At the MACE-MPA-0 (machine-learned potential) level, Nb3Ag2 (I4/mmm) shows a bulk modulus B of 127 GPa.
According to vdW-DF2, the (010) surface of Sr2IrGe (Amm2) (11.8 Å film) (remark: doubtful: it includes the strain energy of another functional's geometry) has a specific surface energy of 0.72 J/m^2.
At the r2SCAN+rVV10 shifted to the HSE06 gap level, C14H14O6 (P-1) shows a refractive index in the long-wavelength limit of 1.80, an electronic part of the relative permittivity (ε_el) of 3.23, an index of refraction n for 589 nm light of 1.92, an optical anisotropy Δn in the long-wavelength limit of 0.451, a birefringence at 589 nm of 0.625 and an absorption threshold for vertical transitions at α = 1 μm⁻¹ of 2.60 eV.
At the r2SCAN level, O3RhSr (Pnma) shows a density ρ of 6.53 g cm⁻³, a formation energy with respect to competing phases of 20 meV per atom, a cohesion energy of 4.97 eV per atom and a total density of states (TDOS) at E_F of 0.41 per eV per atom.